Calculated properties

tetragonal La5PtZn4 (P4/mmm, no. 123) / DFT-r2SCAN / ⟨q_Bader⟩(La) 1.21 e / ⟨q_Bader⟩(Pt) -1.72 e / ⟨q_Bader⟩(Zn) -1.09 e
CeAuZn (Pnma) / DFT-r2SCAN / ⟨q_Bader⟩(Ce) 1.47 e / ⟨q_Bader⟩(Au) -1.39 e / ⟨q_Bader⟩(Zn) -0.08 e
tetragonal Hf2CoPt9 (P4/mmm, no. 123) / DFT-r2SCAN / ⟨q_Bader⟩(Hf) 2.00 e / ⟨q_Bader⟩(Co) 0.78 e / ⟨q_Bader⟩(Pt) -0.53 e
orthorhombic Rb2TeOF4 (Cmcm, no. 63) / DFT-r2SCAN / ⟨q_Bader⟩(Rb) 0.91 e / ⟨q_Bader⟩(Te) 2.53 e / ⟨q_Bader⟩(O) -1.21 e / ⟨q_Bader⟩(F) -0.79 e
KCdAcCl6 (P-31c) / r²SCAN+rVV10 / ⟨q_Bader⟩(K) 0.87 e / ⟨q_Bader⟩(Cd) 1.23 e / ⟨q_Bader⟩(Ac) 2.28 e / ⟨q_Bader⟩(Cl) -0.73 e
tetragonal Ti2Ir9Zn (P4/mmm, no. 123) / DFT-r2SCAN / ⟨q_Bader⟩(Ti) 1.64 e / ⟨q_Bader⟩(Ir) -0.44 e / ⟨q_Bader⟩(Zn) 0.71 e
monoclinic CoSn2 (C2/m, no. 12) / DFT-r2SCAN / ⟨q_Bader⟩(Co) -0.36 e / ⟨q_Bader⟩(Sn) 0.18 e
C15 YAl2 / DFT-r2SCAN / ⟨q_Bader⟩(Y) 1.39 e / ⟨q_Bader⟩(Al) -0.69 e
rhombohedral Ba2AgO2Br (R-3m, no. 166) / r²SCAN+rVV10 / ⟨q_Bader⟩(Ag) 0.34 e / ⟨q_Bader⟩(Ba) 1.52 e / ⟨q_Bader⟩(O) -1.29 e / ⟨q_Bader⟩(Br) -0.80 e
α-Cs3Sb2Cl9 (P-3m1, no. 164) / r²SCAN+rVV10 / ⟨q_Bader⟩(Cs) 0.89 e / ⟨q_Bader⟩(Sb) 1.67 e / ⟨q_Bader⟩(Cl) -0.67 e
orthorhombic BaPdZn2Ga (Imm2, no. 44) / DFT-r2SCAN / ⟨q_Bader⟩(Ba) 1.26 e / ⟨q_Bader⟩(Pd) -0.76 e / ⟨q_Bader⟩(Zn) -0.15 e / ⟨q_Bader⟩(Ga) -0.19 e
tetragonal Na2PdH4 (I4/mmm, no. 139) / DFT-r2SCAN / ⟨q_Bader⟩(Na) 0.85 e / ⟨q_Bader⟩(Pd) -0.14 e / ⟨q_Bader⟩(H) -0.39 e
monoclinic Mn3O5(OH) (Cm, no. 8) / r²SCAN+U / ⟨q_Bader⟩(Mn) 1.98 e / ⟨q_Bader⟩(O) -1.10 e / ⟨q_Bader⟩(H) 0.64 e
tetragonal Cr2BeB2 (P4/mbm, no. 127) / DFT-r2SCAN / ⟨q_Bader⟩(Cr) 0.69 e / ⟨q_Bader⟩(Be) 1.51 e / ⟨q_Bader⟩(B) -1.44 e
tetragonal TiRh5In4 (P4/mmm, no. 123) / DFT-r2SCAN / ⟨q_Bader⟩(Ti) 1.54 e / ⟨q_Bader⟩(Rh) -0.83 e / ⟨q_Bader⟩(In) 0.65 e
Sr(IO3)2·H2O (C2/c) / DFT-r2SCAN / ⟨q_Bader⟩(Sr) 1.72 e / ⟨q_Bader⟩(H) 0.62 e / ⟨q_Bader⟩(I) 2.66 e / ⟨q_Bader⟩(O) -1.18 e